First-principles data

r2SCAN+U run on Cr(SO4)F in C2/c, monoclinic, at 300 K finished: cubic anharmonicity of the forces at classical thermal amplitudes as a percentage of the harmonic term = 13, percentage contribution of four-phonon processes to the scattering of heat-carrying phonons = 21, percentage of lattice thermal conductivity from wave-like tunnelling = 6
PBEsol run on Ti4Mo in C2/m, monoclinic finished: lowest zone-center optical phonon frequency (negative if imaginary) = 118.3 cm-1
HSE06 with spin–orbit coupling run on bowieite (Rh2S3), hole-type charge carriers finished: S (600 K, doping 1e+18 cm⁻³) = 547 μV/K, S (600 K, doping 1e+19 cm⁻³) = 352 μV/K, S (600 K, doping 1e+20 cm⁻³) = 183 μV/K, S (600 K, doping 1e+21 cm⁻³) = 105 μV/K
r2SCAN run on TlMnHfS3 in Cmcm finished: mean atoms-in-molecules (AIM) basin volume for Tl = 28.6 Å^3, mean atoms-in-molecules (AIM) basin volume for Mn = 12.2 Å^3, mean atoms-in-molecules (AIM) basin volume for Hf = 12.9 Å^3, mean atoms-in-molecules (AIM) basin volume for S = 26.1 Å^3
r2SCAN+rVV10 run on RbKSn2As2 in P3m1, trigonal finished: conduction-band effective mass parallel to the ab plane = 0.11 m0, electron effective mass m_e* along the c direction = 0.15 m0
r2SCAN run on NbW2Mo in F-43m, cubic finished: average Nb Bader charge = 0.78 e, average W Bader charge = -0.35 e, average Mo Bader charge = -0.09 e
r2SCAN with HSE06 band edges run on Ca2GeO4 in Pnma, orthorhombic, N_O defect, site 4c at 0.41 0.25 0.26, in the growth that favours it most finished: formation energy at the VBM for charge state +1 = 1.75 eV, formation energy at the VBM for charge state 0 = 2.83 eV, formation energy at the VBM for charge state -1 = 5.64 eV
r2SCAN with spin–orbit coupling run on C14H12Cl4Sn in C2/c finished: valence-band spin splitting = 0.00 meV, coefficient α of the SOC-induced valence-band spin splitting = 0.00 eV Å, magnitude of the conduction-band spin splitting = 0.00 meV, spin-splitting coefficient α for conduction electrons = 0.00 eV Å